Simulation summary

| compound | space group | case | method | calculated electronic band gap [eV] | experiment |
|---|---|---|---|---|---|
| La2BiRhO6 | P2_1/c | - | r²SCAN | 1.46 | - |
| Ag2Cu | P4/nmm | - | LDA | 0.00 | - |
| Zn(OH)F (zinc hydroxyfluoride) | Pnma | - | HSE06 | 4.82 | Zn(OH)F (Pna21): optical gap 3.6 eV (298 K, direct transition assumed in Tauc analysis, UV-Vis Tauc plot) |
| In2NP | P3m1 | at 1.5 GPa | PBE0 | 0.42 | - |
| AgCuIn2Te4 | I-42m | - | r2SCAN+rVV10 | 0.24 | - |
| Ni9Pb2Ge | P-3m1 | - | PBEsol | 0.00 | - |
| Sr4ZnCdO6 | C2/m | at 4 GPa | HSE06 | 2.21 | - |
| NH4(HBr)Br | Imm2 | - | HSE06 | 5.71 | - |
| rutile-like cobalt dicyanamide | - | - | HSE06 | 3.98 | - |
| Ca8Rh2In | C2 | - | r²SCAN | 0.00 | - |
| NaLiInBi | P4/nmm | - | HSE06 | 0.00 | - |
| ordered Sn0.5Ge2.5C | Cmm2 | at 8 GPa | WC | 0.00 | - |
| α-AuTi3 | - | - | HISS | 0.00 | AuTi3 (A15, Pm-3n): band gap 0 eV (a metal, no gap) |
| PaOI | R-3m | - | HSE06 | 0.74 | - |
| Ti3Cu2Pb3 | P-62m | - | HISS | 0.00 | - |
| LaSc5Zn4 | P4/mmm | - | r²SCAN | 0.00 | - |